Ruddlesden–Popper O7Sr3Zr2 (space group Cmc2_1, No. 36) was studied in r²SCAN, where its net moment equals 0.0 μB/atom. Ag5CaO6Sb (space group P-31c, No. 163) was studied in r²SCAN, where its mean Bader charge (Ag) equals 0.53 e, its mean Bader charge (Ca) equals 1.60 e, its mean Bader charge (Sb) equals 3.01 e and its mean Bader charge (O) equals -1.21 e. Within r²SCAN, EuGaPt (space group Pnma, No. 62) is found to have a density of 11.1 g/cm³. Within BEEF-vdW, on RPBE's structures, Co2Ge2Th(103) (space group I4/mmm, No. 139) is found to have an adsorption energy of O by BEEF-vdW of -1.64 eV.